First-principles data

At the r2SCAN meta-GGA level, the (110) surface of Lu2Si2O7 (space group C2/m) shows a VBM depth below vacuum of 6.85 eV.
At the DFT-LDA level, the (010) surface of InGaSb2 (space group Pmc21) (7.7 Å film) shows a VBM depth below vacuum of 4.73 eV.
At the r2SCAN meta-GGA level, the (010) surface of Ag2CdSiS4 (space group Pmn21) shows a VBM depth below vacuum of 5.67 eV.
At the r2SCAN meta-GGA level, the PdHo2BaO5 (100) surface (space group P4/mbm) (Ho termination above 2 O, from the bulk band edges) (remark: 4f levels left out) shows a VBM depth below vacuum of 3.09 eV.
At the r2SCAN meta-GGA level, the half-Heusler SnNiTi (110) surface (SnNiTi termination above SnNiTi, from the bulk band edges) shows a VBM depth below vacuum of 4.67 eV.
According to r2SCAN meta-GGA, the ZnNa2B6O11 (110) surface (space group C2/c) (O termination above Na, O, B, BO and NaBO2, from the bulk band edges) has a VBM depth below vacuum of 6.35 eV.
According to SCAN, the SnPb2SSe2 (100) surface (space group Imm2) (d_slab = 4.2 Å) has a VBM depth below vacuum of 4.86 eV.
According to HSE06 hybrid DFT, the Ag3SbS4 (010) surface (space group Pmn21) (2 S termination above 2 Ag, from the bulk band edges) has a VBM depth below vacuum of 6.21 eV.